We ran DFT-r2SCAN on Al<sub>4</sub>TiO<sub>8</sub> (aluminum titanium oxide) (C2/m) and found that its specific heat capacity at room temperature is 0.759 kJ/(kg K).